Computed values

HSE06 + spin-orbit coupling run on ZnSnAsP (Cc, No. 9) finished: undoped conductivity over relaxation time (600 K) = 4.1e-05 ×10¹⁸ per Ω m s, undoped conductivity over relaxation time (900 K) = 0.0034 ×10¹⁸ per Ω m s
r2SCAN + spin-orbit coupling run on Pb2PdBr6 (P2_1/c, No. 14) (remark: The undoped crystal's own electrons and holes change the coefficient by 10 μV/K or more up to 10¹⁸ per cm³ at 900 K, and the second set's often at heavier doping and lower temperature too. Those values hang on the gap, and on giving electrons and holes the same relaxation time. r2SCAN usually makes a gap too narrow. HSE06 gives these bands a gap of 2.34 eV) finished: undoped conductivity over relaxation time (600 K) = 3.2e-05 ×10¹⁸ per Ω m s, undoped conductivity over relaxation time (900 K) = 0.0028 ×10¹⁸ per Ω m s
r2SCAN + spin-orbit coupling run on tetragonal PdS (remark: The undoped crystal's own electrons and holes change the coefficient by 10 μV/K or more up to 10¹⁹ per cm³ at 300 K, up to 10²⁰ at 600 K and up to 10²¹ at 900 K, and the second set's often at heavier doping and lower temperature too. Those values, of which some even have their sign reversed, hang on the gap, and on giving electrons and holes the same relaxation time. r2SCAN usually makes a gap too narrow. HSE06 gives these bands a gap of 0.87 eV) finished: undoped conductivity over relaxation time (300 K) = 0.11 ×10¹⁸ per Ω m s, undoped conductivity over relaxation time (600 K) = 1.5 ×10¹⁸ per Ω m s, undoped conductivity over relaxation time (900 K) = 4.4 ×10¹⁸ per Ω m s
r2SCAN + spin-orbit coupling run on Ag2Sc2ZrS6 (P-31m, No. 162) (remark: The undoped crystal's own electrons and holes change the coefficient by 10 μV/K or more up to 10¹⁸ per cm³ at 900 K, and the second set's often at heavier doping and lower temperature too. Those values hang on the gap, and on giving electrons and holes the same relaxation time. r2SCAN usually makes a gap too narrow. HSE06 gives these bands a gap of 1.69 eV) finished: undoped conductivity over relaxation time (a, 600 K) = 0.00029 ×10¹⁸ per Ω m s, undoped conductivity over relaxation time (a, 900 K) = 0.020 ×10¹⁸ per Ω m s, undoped conductivity over relaxation time (c, 600 K) = 0.00036 ×10¹⁸ per Ω m s, undoped conductivity over relaxation time (c, 900 K) = 0.024 ×10¹⁸ per Ω m s
HSE06 + spin-orbit coupling run on Li2BaSi (Pmmn, No. 59) finished: undoped conductivity over relaxation time (a, 300 K) = 10 ×10¹⁸ per Ω m s, undoped conductivity over relaxation time (a, 600 K) = 15 ×10¹⁸ per Ω m s, undoped conductivity over relaxation time (a, 900 K) = 20 ×10¹⁸ per Ω m s, undoped conductivity over relaxation time (b, 300 K) = 3.9 ×10¹⁸ per Ω m s, undoped conductivity over relaxation time (b, 600 K) = 5.9 ×10¹⁸ per Ω m s, undoped conductivity over relaxation time (b, 900 K) = 8.1 ×10¹⁸ per Ω m s
r2SCAN + spin-orbit coupling run on fibrous red P (P-1, No. 2) finished: undoped conductivity over relaxation time (900 K) = 0.00011 ×10¹⁸ per Ω m s
r2SCAN + spin-orbit coupling run on 2H-AgGaO2 (P63/mmc) (remark: The undoped crystal's own electrons and holes change the coefficient by 10 μV/K or more up to 10¹⁸ per cm³ at 900 K, and the second set's often at heavier doping and lower temperature too. Those values hang on the gap, and on giving electrons and holes the same relaxation time. r2SCAN usually makes a gap too narrow. HSE06 gives these bands a gap of 2.05 eV) finished: undoped conductivity over relaxation time (a, 900 K) = 0.014 ×10¹⁸ per Ω m s, undoped conductivity over relaxation time (c, 900 K) = 0.024 ×10¹⁸ per Ω m s
r2SCAN + spin-orbit coupling run on SnGe2Si (I-42d) (remark: The undoped crystal's own electrons and holes change the coefficient by 10 μV/K or more up to 10¹⁸ per cm³ at 600 K and up to 10¹⁹ at 900 K, and the second set's often at heavier doping and lower temperature too. Those values, of which some even have their sign reversed, hang on the gap, and on giving electrons and holes the same relaxation time. r2SCAN usually makes a gap too narrow. HSE06 gives these bands a gap of 0.92 eV) finished: undoped conductivity over relaxation time (300 K) = 3.2e-05 ×10¹⁸ per Ω m s, undoped conductivity over relaxation time (600 K) = 0.030 ×10¹⁸ per Ω m s, undoped conductivity over relaxation time (900 K) = 0.40 ×10¹⁸ per Ω m s
r2SCAN + spin-orbit coupling run on Sr4RhNbO8 (Cmmm, No. 65) finished: undoped conductivity over relaxation time (900 K) = 0.00042 ×10¹⁸ per Ω m s
r2SCAN + spin-orbit coupling run on BiInSe2 (C2/m, No. 12) (remark: The undoped crystal's own electrons and holes change the coefficient by 10 μV/K or more up to 10²⁰ per cm³ at 300 K, up to 10²⁰ at 600 K and up to 10²⁰ at 900 K, and the second set's often at heavier doping and lower temperature too. Those values hang on the overlap, and on giving electrons and holes the same relaxation time. r2SCAN can close a real gap. HSE06 gives these bands no gap) finished: undoped conductivity over relaxation time (best conducting, 300 K) = 33 ×10¹⁸ per Ω m s, undoped conductivity over relaxation time (best conducting, 600 K) = 34 ×10¹⁸ per Ω m s, undoped conductivity over relaxation time (best conducting, 900 K) = 37 ×10¹⁸ per Ω m s, undoped conductivity over relaxation time (second, 300 K) = 25 ×10¹⁸ per Ω m s, undoped conductivity over relaxation time (second, 600 K) = 27 ×10¹⁸ per Ω m s, undoped conductivity over relaxation time (second, 900 K) = 29 ×10¹⁸ per Ω m s
r2SCAN + spin-orbit coupling run on Cu2BeGeS4 (I-42m, No. 121) (remark: The undoped crystal's own electrons and holes change the coefficient by 10 μV/K or more up to 10¹⁸ per cm³ at 600 K and up to 10¹⁹ at 900 K, and the second set's often at heavier doping and lower temperature too. Those values, of which some even have their sign reversed, hang on the gap, and on giving electrons and holes the same relaxation time. r2SCAN usually makes a gap too narrow. HSE06 gives these bands a gap of 1.53 eV) finished: undoped conductivity over relaxation time (600 K) = 0.010 ×10¹⁸ per Ω m s, undoped conductivity over relaxation time (900 K) = 0.17 ×10¹⁸ per Ω m s
r2SCAN + spin-orbit coupling run on AgCu2SbSe4 (I-42m) (remark: The undoped crystal's own electrons and holes change the coefficient by 10 μV/K or more up to 10²⁰ per cm³ at 300 K, up to 10²⁰ at 600 K and up to 10²¹ at 900 K, and the second set's often at heavier doping and lower temperature too. Those values, of which some even have their sign reversed, hang on the overlap, and on giving electrons and holes the same relaxation time. r2SCAN can close a real gap) finished: undoped conductivity over relaxation time (a, 300 K) = 4.0 ×10¹⁸ per Ω m s, undoped conductivity over relaxation time (a, 600 K) = 7.9 ×10¹⁸ per Ω m s, undoped conductivity over relaxation time (a, 900 K) = 13 ×10¹⁸ per Ω m s, undoped conductivity over relaxation time (c, 300 K) = 3.6 ×10¹⁸ per Ω m s, undoped conductivity over relaxation time (c, 600 K) = 7.0 ×10¹⁸ per Ω m s, undoped conductivity over relaxation time (c, 900 K) = 11 ×10¹⁸ per Ω m s
HSE06 + spin-orbit coupling run on ScTaCo2Sb2 (Pmn2_1, No. 31) finished: undoped conductivity over relaxation time (600 K) = 6.5e-05 ×10¹⁸ per Ω m s, undoped conductivity over relaxation time (900 K) = 0.0063 ×10¹⁸ per Ω m s
r2SCAN + spin-orbit coupling run on Sr5Te4S (I4/mmm, No. 139) finished: undoped conductivity over relaxation time (a, 900 K) = 8.2e-05 ×10¹⁸ per Ω m s, undoped conductivity over relaxation time (c, 900 K) = 4.2e-05 ×10¹⁸ per Ω m s
r2SCAN + spin-orbit coupling run on ScZn3P3 (P63/mmc) (remark: The undoped crystal's own electrons and holes change the coefficient by 10 μV/K or more up to 10¹⁹ per cm³ at 600 K and up to 10²⁰ at 900 K, and the second set's often at heavier doping and lower temperature too. Those values hang on the gap, and on giving electrons and holes the same relaxation time. r2SCAN usually makes a gap too narrow) finished: undoped conductivity over relaxation time (a, 300 K) = 0.014 ×10¹⁸ per Ω m s, undoped conductivity over relaxation time (a, 600 K) = 0.76 ×10¹⁸ per Ω m s, undoped conductivity over relaxation time (a, 900 K) = 3.4 ×10¹⁸ per Ω m s
HSE06 + spin-orbit coupling run on HgAsP (P3m1, No. 156) finished: undoped conductivity over relaxation time (a, 300 K) = 5.4e-05 ×10¹⁸ per Ω m s, undoped conductivity over relaxation time (a, 600 K) = 0.049 ×10¹⁸ per Ω m s, undoped conductivity over relaxation time (a, 900 K) = 0.63 ×10¹⁸ per Ω m s, undoped conductivity over relaxation time (c, 300 K) = 7.4e-05 ×10¹⁸ per Ω m s, undoped conductivity over relaxation time (c, 600 K) = 0.062 ×10¹⁸ per Ω m s, undoped conductivity over relaxation time (c, 900 K) = 0.72 ×10¹⁸ per Ω m s
HSE06 + spin-orbit coupling run on InSbSe (Cm, No. 8) finished: undoped conductivity over relaxation time (best conducting, 900 K) = 0.00081 ×10¹⁸ per Ω m s, undoped conductivity over relaxation time (second, 900 K) = 0.00058 ×10¹⁸ per Ω m s, undoped conductivity over relaxation time (third, 900 K) = 0.00055 ×10¹⁸ per Ω m s